Computed values

Within HSE06, ScAlN2 [P4/mmm] is found to have a cell volume V (4 atoms) of 39.95 Å³.
Within r2SCAN+U, BaSr₇Cu₄NO₃₂As₇ [Pm] is found to have a cell volume V (52 atoms) of 794.6 Å³.
the potassium thallium gold iodide KTlAu₂I₄ [I222] was studied in WC, where its unit cell volume (Z = 2) equals 553.7 Å³.
Within mBEEF, Ca₃SbBr₃ [Pm-3m] is found to have a conventional cell volume (Z = 1) of 233.5 Å³.
the tungsten titanium nitride WTi₃N₄ [Pmm2] was studied in MACE-MPA-0 (machine-learned potential), where its unit cell volume (8 atoms) equals 77.86 Å³.
Within LDA, CdY2Ag [P4/mmm] is found to have a conventional cell volume of 92.13 Å³ and a number of formula units Z of 1.
Within r²SCAN, W2RuNi [Pmm2] is found to have a volume of the unit cell (Z = 1) of 55.85 Å³.
the cesium rubidium fluoride Cs₃RbF [P2₁/c] was studied in r2SCAN+rVV10, where its volume of the conventional unit cell equals 1648 Å³ and its number of formula units Z equals 4.